formula & symmetry & case & functional & remark & result \\
\hline
iron aluminum silicide Fe₈Al₂Si & C2/m, monoclinic & (0 0 1) face, slab thickness = 15.8 Å & PBEsol+DMFT & - & calculated bandgap energy 0.00 eV \\
PtSn contact to AlGaN₂ (10-10) & - & - & DFT-r2SCAN & - & specific interface energy γi 1.75 J m-2 \\
H-type La₂Si₂O₇ & P-1, triclinic & - & DFT-r2SCAN & - & mean linear thermal expansivity at 100 K 6.3 ×10⁻⁶ K⁻¹; mean linear thermal expansivity at 200 K 9.3 ×10⁻⁶ K⁻¹; mean linear thermal expansivity at 300 K 10.5 ×10⁻⁶ K⁻¹; mean linear thermal expansivity at 400 K 11.2 ×10⁻⁶ K⁻¹; mean linear thermal expansivity at 500 K 11.6 ×10⁻⁶ K⁻¹; mean linear thermal expansivity at 700 K 12.0 ×10⁻⁶ K⁻¹ \\
ordered TaW₀.₈Mo₀.₂ & P4/mmm, tetragonal & - & DFT-r2SCAN & metallic, and in good metals electrons carry most of the heat & Pugh's ductility index (B/G) 3.49; longitudinal speed of sound 4.51 km s⁻¹; transverse elastic wave velocity vt 2.05 km s⁻¹; Debye velocity 2.32 km s⁻¹; T_Debye 269 K; minimum lattice thermal conductivity 0.73 W/(m·K) \\
Mg-Pt compound Mg₈Pt & I4/mmm, tetragonal & - & DFT-r2SCAN & - & lightness in the CIE L*a*b* color space 92; CIELAB a* -1; yellowness (b*) 0.00; C* 1 \\
Mg₂Ga₂Se₃S₂ & P-3m1, trigonal & - & r2SCAN+rVV10 & - & convex hull distance ΔE_hull 4 meV/atom; E_coh per atom 3.80 eV/atom; density 4.10 g/cm³ \\
Cr5Rh6Zn & Immm & - & DFT-r2SCAN & - & worst-axis resistivity scaling figure of merit ρ0 × λ 15.6 ×10⁻¹⁶ Ω m² \\
gallium vanadium sulfide Ga₂V₃S₆ & P-3, trigonal & nonmagnetic calculation & r2SCAN+rVV10 & - & density 4.46 g/cm³; E_coh per atom 4.30 eV/atom; DOS at the Fermi level 0.811 per eV per atom \\
monoclinic Cu₂GeS₃ & - & [001] axis strained uniaxially by -0.8% & DFT-r2SCAN & - & wavenumber of the lowest-lying optical phonon at the Brillouin zone centre (negative if imaginary) 66.69 cm^-1 \\
Sr₂CuO₂Se (1 1 1) surface & P4/mmm, tetragonal & - & DFT-r2SCAN & - & surface energy γ 0.87 J m-2 \\
strontium zirconium lead oxide Sr₂ZrPbO₆ & P2₁/c, monoclinic & - & DFT-r2SCAN & doubtful & directional harmonic mean hole mass ⟨1/mh*⟩⁻¹ 1.219 m_0 \\
lanthanum platinum arsenide La₃Pt₄As₂ & C2/m, monoclinic & - & DFT-r2SCAN & - & average La Bader charge 1.72 e; average Pt Bader charge -0.99 e; average As Bader charge -0.60 e \\